Computed values

When tetragonal NiMo (P4/mmm) is calculated with rSCAN, the cell volume (Z = 1) is 25.79 Å³. We ran LDA on body-centered cubic elemental tantalum and found that its cell volume (2 atoms) is 34.20 Å³. When triclinic InGaAl2S5O (P1) is calculated with PBEsol, the cell volume is 375.0 Å³ and the number of formula units Z is 2. When cubic LiPd2Sn (Fm-3m) is calculated with PBE, the cell volume (Z = 4) is 256.3 Å³.